{"formula": "KNiO2", "sg": "Pmmn", "xc": "r2SCAN+rVV10", "unit cell volume (8 atoms) [Å³]": 109.9, "volume per atom [Å³]": 13.74}
{"formula": "Cd4ZnS4Te", "sg": "R3m", "xc": "HSE06", "unit cell volume (hexagonal axes, 30 atoms) [Å³]": 783.4, "volume per atom [Å³]": 26.11}
{"formula": "Rb3Na6Sb2AsO12", "sg": "I222", "xc": "PBEsol", "unit cell volume [Å³]": 798.3, "number of atoms in the cell": 48}
{"formula": "HfSe", "sg": "P4/nmm", "xc": "r2SCAN+D4", "unit cell volume [Å³]": 79.48, "number of atoms in the cell": 4}
{"formula": "VTiP", "sg": "P-62m, #189", "xc": "r²SCAN", "unit cell volume [Å³]": 121.0, "number of atoms in the cell": 9}
{"formula": "Mg2PrP2", "sg": "P-3m1, #164", "xc": "r²SCAN", "unit cell volume (5 atoms) [Å³]": 108.9}
{"formula": "Cd2Sn4S3Se3", "sg": "P2/m", "xc": "PBEsol", "unit cell volume [Å³]": 286.0, "number of formula units Z": 1}
{"formula": "Ti2Ta2CN", "sg": "P-3m1, #164", "xc": "r²SCAN", "unit cell volume (6 atoms) [Å³]": 78.62}
{"formula": "Pt3Ba4Si16P4", "sg": "P-43n, #218", "xc": "r²SCAN", "unit cell volume [Å³]": 1095, "number of formula units Z": 2}
{"formula": "GaSrSiH", "sg": "P3m1, #156", "xc": "MS2", "unit cell volume [Å³]": 75.31, "number of atoms in the cell": 4}
{"formula": "Al8Ga2P4SbAs5", "sg": "C2, #5", "xc": "r²SCAN", "unit cell volume (40 atoms) [Å³]": 897.3}
{"formula": "SiGe7", "sg": "P-43m, #215", "xc": "Tersoff (force field)", "unit cell volume [Å³]": 178.2, "number of formula units Z": 1}
{"formula": "LaYO3", "sg": "R-3", "xc": "r²SCAN", "unit cell volume (hexagonal axes) [Å³]": 481.5, "number of formula units Z": 6, "volume per atom [Å³]": 16.05}
{"formula": "VZrSi2", "sg": "Pmc21, #26", "xc": "PBE", "unit cell volume [Å³]": 125.5, "number of formula units Z": 2}
{"formula": "PbSn3Si", "sg": "R3m, #160", "xc": "r²SCAN", "unit cell volume (hexagonal axes) [Å³]": 995.7, "number of formula units Z": 6}
{"formula": "NiAgSrP2", "sg": "I-4m2, #119", "xc": "PBEsol", "unit cell volume [Å³]": 169.2, "number of atoms in the cell": 10}
{"formula": "AlCaGeN3", "sg": "P21, #4", "xc": "r2SCAN+rVV10", "unit cell volume [Å³]": 149.5, "number of formula units Z": 2}
{"formula": "BaGe2Se5", "sg": "Fd-3m, #227", "xc": "r2SCAN+rVV10", "unit cell volume (Z = 16) [Å³]": 3828}
{"formula": "CaBa2Te3", "sg": "P-3m1, #164", "xc": "vdW-DF-cx", "unit cell volume (Z = 1) [Å³]": 231.6}
{"formula": "In2Cs2O3", "sg": "Pnc2, #30", "xc": "r2SCAN+rVV10", "unit cell volume [Å³]": 306.9, "number of atoms in the cell": 14, "volume per atom [Å³]": 21.92}
{"formula": "TlLaTe2", "sg": "R-3m, #166", "xc": "PBEsol", "unit cell volume (hexagonal axes) [Å³]": 432.4, "number of atoms in the cell": 12, "volume per atom [Å³]": 36.04}
{"formula": "NaSr3GeSe3", "sg": "I-43m", "xc": "r²SCAN", "unit cell volume [Å³]": 1911, "number of formula units Z": 8}
{"formula": "Cd3PbTe4", "sg": "Cm, #8", "xc": "PBEsol", "unit cell volume (16 atoms) [Å³]": 547.0}
{"formula": "LaV2OF5", "sg": "P4/mmm", "xc": "r2SCAN+U", "unit cell volume [Å³]": 119.3, "number of atoms in the cell": 9}